DFT results

formula & functional & energy from the start [eV] \\
\hline
Si: the Si(001) surface with 3 O and 1 H added, structure 0edd34 & r2SCAN meta-GGA & -8.80 \\